Simulation summary

We ran r²SCAN on ScFe₈Al₃ [P3m1] and found that its maximum spin moment within an atomic sphere is 2.55 μB.